DFT results

At the PET-OMAD-S (machine-learned potential) level, hcp Mg shows a frequency of the lowest Γ-point optical mode (negative values denote imaginary frequencies) of 127.1 cm^-1, a directionally averaged linear coefficient of thermal expansion (CTE) at room temperature of 27.09 10⁻⁶/K, an α⊥c(300 K) of 27.73 10⁻⁶/K, a c-axis coefficient of thermal expansion (CTE) at room temperature of 25.80 10⁻⁶/K, a mean Gruneisen parameter ⟨γ⟩ (300 K) of 1.657 and a Cp(300 K) of 24.44 J/(mol K). Experimentally, Mg (P63/mmc) has a linear thermal expansion coefficient of 27 10⁻⁶/K (>99% pure), a linear thermal expansion coefficient of 26.1 10⁻⁶/K (hcp, single crystal, in the basal plane, 293 to 373 K, direct dilatometry), a linear thermal expansion coefficient of 26 10⁻⁶/K (along c, 293 K), a Grüneisen parameter of 1.42 and a heat capacity of 24.91 J/(mol K) (hcp, 293 K).